DFT results

[TM] Zr4C3O (space group Pm-3m): conventional cell volume = 101.2 Å³, number of formula units Z = 1
[MACE-MPA-0 (machine-learned potential)] SrCaLa₂Ag₂S₆ (space group Pm, monoclinic): conventional cell volume = 298.0 Å³, number of atoms in the cell = 12, volume per atom = 24.83 Å³
[r2SCAN meta-GGA] Eu₃SbBr₃ (space group Pm3̄m, cubic): conventional cell volume = 251.7 Å³, number of formula units Z = 1, volume per atom = 35.95 Å³
[DFT (PBEsol)] Fe₂Pd₇ (space group P6̄2m, hexagonal): conventional cell volume = 126.9 Å³, number of atoms in the cell = 9
[DFT (PBEsol)] YAlNb₂O₈ (space group C2, monoclinic): conventional cell volume = 256.9 Å³, number of atoms in the cell = 24
[r²SCAN+rVV10] BaRuP (space group P4/nmm, tetragonal): conventional cell volume = 161.4 Å³, number of atoms in the cell = 6
[rev-vdW-DF2] Sm2Ti2O5S2 (space group I4/mmm): conventional cell volume (22 atoms) = 336.4 Å³
[r²SCAN+U] Ti2O3 (space group Pbcn): conventional cell volume = 209.0 Å³, number of formula units Z = 4, volume per atom = 10.45 Å³
[HSE06 hybrid DFT] CrGeO₄ (space group I4₁md, tetragonal): conventional cell volume (Z = 4) = 222.5 Å³, volume per atom = 9.270 Å³
[r2SCAN meta-GGA] Sr₂SeTe (space group R3̄m, rhombohedral): conventional cell volume (hexagonal axes) = 410.7 Å³, number of formula units Z = 3
[TM] MgSnO3 (space group Cmcm): conventional cell volume (20 atoms) = 217.4 Å³
[r2SCAN meta-GGA] LiTa₃O₈ (space group C2/c, monoclinic): conventional cell volume = 550.1 Å³, number of formula units Z = 4
[r2SCAN meta-GGA] Fe₄Pt₂Pd₂Ni (space group C2/m, monoclinic): conventional cell volume = 243.0 Å³, number of atoms in the cell = 18
[r²SCAN+D3(BJ)] NbMo3Se6Te2 (space group P3m1): conventional cell volume (Z = 1) = 263.9 Å³, volume per atom = 21.99 Å³
[r2SCAN meta-GGA] Sc₂Se₂S (space group C2/m, monoclinic): conventional cell volume = 463.2 Å³, number of formula units Z = 4
[r²SCAN+rVV10] hexagonal copper(I) phosphide: conventional cell volume (24 atoms) = 291.4 Å³